Computed values

According to r2SCAN+rVV10, triclinic TeO2 (tellurium dioxide) (space group P-1) has a unit-cell volume (18 atoms) of 270.9 Å³ and a volume per atom of 15.05 Å³.